{"formula": "Ba2Ag3Se2Te2", "sg": "#139", "xc": "DFT-r2SCAN", "V/N [Å³ per atom]": 30.1}